Formula	Symmetry	Method	Lattice thermal conductivity in its best direction at 300 K by the Boltzmann equation in HSE06 [W/(m K)]
MgCdGe₂P₄	I4̄	HSE06	14.91